First-principles data

compound  symmetry  functional  computed maximum bandgap in the neighbourhood of the Fermi energy [eV]  computed E_LUMO − E_HOMO [eV]
Ba2CN2BrI  Cm, No. 8  r2SCAN  4.295  4.295